Calculations on AgKTe (space group P6_3/mmc) with r2SCAN, of the electrons alone, at long wavelengths yield a birefringence of 0.797 and a refractive index n of 2.585.
With PET-OMAD, Reuss's bound at 300 K (on a structure that the potential relaxed and DFT didn't), we obtain for CsO6SbW (space group Ima2) a Reuss bulk modulus at 300 K from a machine-learning interatomic potential of 107 GPa.
With PBE-1/2 on Cl 3p and O 2p, we obtain for LuOCl (lutetium oxychloride) (space group R-3m) (shells: Cl 3p O 2p) a difference between the minimum direct gap and the fundamental gap in PBE-1/2 applied to Cl 3p and O 2p of 0.08 eV.
With r2SCAN+D3(BJ)-ATM, we obtain for SrB2 (strontium diboride) (space group P6/mmm) an electronic DOS in a window of about ±0.2 eV centered on the Fermi energy of 0.447 states/eV per atom and a Fermi velocity averaged over the Fermi surface of 4.250 10⁵ m/s.
With PET-MAD-S 1.6 (machine-learned potential), we obtain for In3W (space group Fm-3m) a max. Γ phonon freq. (computed cell) of 128.1 1/cm.
Calculations on γ-vanadium dihydride (space group Fm-3m) with DFT-PBEsol (remark: without LO-TO splitting) yield a highest optical phonon frequency at Γ of 1384 1/cm.
With r2SCAN+rVV10, we obtain for BS3Y (space group R32) a formation enthalpy of -1.3 eV/atom.
Calculations on BaV3S6I2 (space group P321) with r2SCAN+rVV10 yield a K_0 of 24 GPa.
Calculations on B4BaRu4 (space group P4_2/n) with DFT-PBE yield a net magnetic moment μ of 0.0 Bohr magnetons per atom.
Calculations on stannite-type Cu2FeGeS4 with DFT (r2SCAN) yield a formation enthalpy of -0.5 eV/atom.
Calculations on AlB2-type TaB2 (space group P6/mmm) (at 9 GPa) with DFT-PBE yield a min. optical phonon freq. at Γ (imag. as negative) of 417.6 1/cm.
Calculations on Pt2Ru (space group Immm) with LDA (VWN) yield an electronic DOS in a window of about ±0.2 eV centered on the Fermi energy of 1.596 states/eV per atom and a Fermi velocity averaged over the Fermi surface of 3.395 10⁵ m/s.
Calculations on Cs2Au (space group Fm-3m) with DFT (r2SCAN) yield a density ρ of 4.79 g cm⁻³, a cohesive energy per atom of 1.84 eV/atom and a density of states at the Fermi energy of 0.68 per eV per atom.
With DFT (r2SCAN), we obtain for Os2Tc (space group P6_3/mmc) a density ρ of 18.84 g cm⁻³, a formation energy ΔE_cp relative to the most competing phases of 22 meV atom⁻¹, a cohesive energy per atom of 7.56 eV/atom and a density of states at the Fermi energy of 0.66 per eV per atom.
With DFT (r2SCAN), we obtain for B2H8Na (space group P-3m1) a net magnetic moment μ of 0.1 Bohr magnetons per atom.
Calculations on Bi2ITe (space group R-3m) with optB86b-vdW yield a V/N of 38 A^3/atom.